We ran r²SCAN with HSE06 band edges on interstitial Cu in chalcopyrite CuAlS2 [I-42d] (in the growth that favours it most) (remark: further charges may be stable) and found that its formation energy at the VBM for charge state +1 is 0.44 eV, its formation energy at the VBM for charge state 0 is 2.95 eV and its formation energy at the VBM for charge state -1 is 5.37 eV.
When 2H-CrS2 [P63/mmc] is calculated with r²SCAN+rVV10, the convex hull distance ΔE_hull is 179 meV atom⁻¹, the cohesive energy per atom is 4.00 eV per atom and the mass density is 3.78 g/cc.